BaCu<sub>2</sub>SnSe<sub>4</sub> (Ama2), (011) facet, top layer Se, then 2 Cu, from the bulk band edges by r2SCAN+rVV10 -> surface electron affinity (EA) 4.35 eV
AgInSe<sub>2</sub> (Pna2<sub>1</sub>), (100) facet, 3.7 Å film by HISS -> surface electron affinity (EA) 3.38 eV
ZnWF<sub>6</sub> (R-3), (01-12) facet, top layer a half layer of F, then 2 F and ZnW, from the bulk band edges by HSE06 -> surface electron affinity (EA) 4.88 eV
K<sub>2</sub>NaMnO<sub>4</sub> (Fddd), (101) facet, top layer K, then Na, from the bulk band edges by r2SCAN+U -> surface electron affinity (EA) 1.47 eV
Y<sub>2</sub>MgHfO<sub>6</sub> (P2<sub>1</sub>/c), (010) facet, top layer 2 O, then YO, from the bulk band edges by r²SCAN -> surface electron affinity (EA) 1.28 eV
Ga<sub>2</sub>TeSe<sub>2</sub> (I4<sub>1</sub>md), (101) facet, top layer a half layer of Ga, then 3 Se, from the bulk band edges by HSE06 -> surface electron affinity (EA) 3.00 eV
NaHoGeO<sub>4</sub> (Pnma), (110) facet, top layer 2 O, then GeO<sub>2</sub>, from the bulk band edges by HSE06 (remark: 4f levels left out) -> surface electron affinity (EA) 2.18 eV
monoclinic NaSbS<sub>2</sub>, (001) facet, 5.7 Å film by PBEsol -> surface electron affinity (EA) 4.14 eV
InAlN<sub>2</sub> (Pna2<sub>1</sub>), (110) facet, top layer In, then N, from the bulk band edges by r²SCAN -> surface electron affinity (EA) 3.69 eV
Ni<sub>2</sub>Ge(BO<sub>3</sub>)<sub>2</sub> (R-3), (01-15) facet, top layer O, then NiBO<sub>2</sub>, from the bulk band edges by r2SCAN+U+rVV10 -> surface electron affinity (EA) 2.86 eV
Pb<sub>9</sub>O<sub>4</sub>Br<sub>10</sub> (P4/n), (110) facet, top layer a half layer of Br, then PbBr, from the bulk band edges by HSE06 -> surface electron affinity (EA) 3.45 eV
Li<sub>2</sub>Ti<sub>6</sub>O<sub>13</sub> (C2/m), (20-1) facet, top layer Li (out of LiO), then O, O (out of LiO) and Ti, from the bulk band edges by HSE06 -> surface electron affinity (EA) 2.35 eV
ScAl<sub>7</sub>N<sub>8</sub> (Cm), (021) facet, top layer ScAl<sub>3</sub>N<sub>4</sub>, then N, from the bulk band edges by r²SCAN -> surface electron affinity (EA) 0.63 eV
TlGdTe<sub>2</sub> (R-3m), (10-17) facet, top layer a half layer of Tl, then Te, from the bulk band edges by HSE06 -> surface electron affinity (EA) 2.95 eV
vacancy-ordered double perovskite Cl₆Cs₂Pt, (111) surface plane, terminated by Cs over 3 Cl, from the bulk band edges by HSE06 -> surface electron affinity (EA) 4.16 eV
Ca2LuSbO6 (R-3), (11-20) surface, 8.6 Å film by HSE06 -> surface electron affinity (EA) 2.85 eV
Cu<sub>2</sub>HgSiTe<sub>2</sub>Se<sub>2</sub> (C2), (001) facet, top layer a half layer of Hg, then Te, from the bulk band edges by r2SCAN+rVV10 -> surface electron affinity (EA) 4.37 eV
BaRh<sub>2</sub>(P<sub>2</sub>O<sub>7</sub>)<sub>2</sub> (P-1), (010) facet, top layer a half layer of Ba, then O, from the bulk band edges by r²SCAN -> surface electron affinity (EA) 3.18 eV
Tl<sub>2</sub>HfSe<sub>3</sub> (P2<sub>1</sub>/m), 2D sheet, 1 layer by r2SCAN+rVV10 -> surface electron affinity (EA) 3.17 eV
LiAuH<sub>2</sub> (R-3m), (10-10) facet, 9.1 Å film by PBEsol -> surface electron affinity (EA) 3.57 eV
ErO(OH) (P2<sub>1</sub>/m), (001) facet, top layer O, then H, from the bulk band edges by HSE06 (remark: 4f levels left out) -> surface electron affinity (EA) -0.20 eV
YAgSe<sub>2</sub> (P-3m1), (11-20) facet, 12.1 Å film by HSE06 -> surface electron affinity (EA) 3.50 eV
InGaS<sub>3</sub> (Cmc2<sub>1</sub>), 2D sheet, 1 layer by rev-vdW-DF2 -> surface electron affinity (EA) 4.95 eV
Cs<sub>3</sub>AlP<sub>2</sub> (P2<sub>1</sub>/c), (001) facet, top layer Cs, then Cs, P, Cs, P, Cs, Cs and Al, from the bulk band edges by r2SCAN+rVV10 -> surface electron affinity (EA) 0.57 eV